Calculated properties

When Zn2TeS in Cm is calculated with r²SCAN (remark: signs depend on the cell's orientation), the second-harmonic coefficient (d11) is 29.8 pm/V, the second-harmonic coefficient (d32) is -21.5 pm/V, the second-harmonic coefficient (d13) is -15.2 pm/V, the second-harmonic coefficient (d33) is 12.7 pm/V, the second-harmonic coefficient (d31) is 12.1 pm/V and the second-harmonic coefficient (d12) is -9.57 pm/V.

We ran r²SCAN on KCu2VS4 in Ama2 (remark: signs depend on the cell's orientation) and found that its second-harmonic coefficient (d32) is -11.9 pm/V, its second-harmonic coefficient (d33) is -10.1 pm/V and its second-harmonic coefficient (d31) is 5.95 pm/V.

When Zn2Ti3O8 in P6_3mc is calculated with r²SCAN (remark: signs depend on the cell's orientation), the second-harmonic coefficient (d33) is 4.38 pm/V and the second-harmonic coefficient (d31) is -2.26 pm/V.

When Hg3AsS4Br in P63mc is calculated with r²SCAN (remark: signs depend on the cell's orientation), the second-harmonic coefficient (d33) is -4.35 pm/V and the second-harmonic coefficient (d31) is -3.86 pm/V.